Task: estimate the r2SCAN+rVV10 result for K2NaAgCl4 [Imma].
Answer: energy separation between the two highest valence bands 0.01 eV